First-principles data

Calculations on Ti2WAu (P4/mmm, no. 123) with DFT-r2SCAN yield a second-order elastic constant C11 of 265 GPa, a second-order elastic constant C12 of 155 GPa, a second-order elastic constant C13 of 130 GPa, a second-order elastic constant C33 of 240 GPa, a second-order elastic constant C44 of 53.1 GPa and a second-order elastic constant C66 of 49.4 GPa.

With r2SCAN+U, we obtain for MnRhIrO6 (P-31c, no. 163) a second-order elastic constant C11 of 208 GPa, a second-order elastic constant C12 of 66.1 GPa, a second-order elastic constant C13 of 62.3 GPa, a second-order elastic constant C33 of 145 GPa, a second-order elastic constant C44 of 49.5 GPa and a second-order elastic constant C15 of -37.7 GPa.

Calculations on CuVS2 (R3m, no. 160) with DFT-r2SCAN yield a second-order elastic constant C11 of 150 GPa, a second-order elastic constant C12 of 32.6 GPa, a second-order elastic constant C13 of 61.1 GPa, a second-order elastic constant C33 of 268 GPa, a second-order elastic constant C44 of 50.8 GPa and a second-order elastic constant C14 of 10.8 GPa.

Calculations on CaHf4(PO4)6 (R-3, no. 148) with DFT-r2SCAN yield a second-order elastic constant C15 of 0.6 GPa.

Calculations on Sc2Cr2O7 (C2/m, no. 12) with r2SCAN+U yield a second-order elastic constant C46 of 14.2 GPa.

With r2SCAN+rVV10, we obtain for C18H16CuNa2O16 (P-1) a second-order elastic constant C24 of -4.1 GPa, a second-order elastic constant C25 of -7.1 GPa, a second-order elastic constant C26 of 4.0 GPa, a second-order elastic constant C34 of -6.3 GPa, a second-order elastic constant C35 of -20.4 GPa and a second-order elastic constant C36 of 9.7 GPa.

With r2SCAN+U, we obtain for Fe3OF5 (C2/m) a second-order elastic constant C46 of 15.6 GPa.

Calculations on Er2Rh3Ge (R-3m, no. 166) with DFT-r2SCAN yield a second-order elastic constant C11 of 256 GPa, a second-order elastic constant C12 of 80.8 GPa, a second-order elastic constant C13 of 110 GPa, a second-order elastic constant C33 of 287 GPa, a second-order elastic constant C44 of 34.7 GPa and a second-order elastic constant C14 of 7.0 GPa.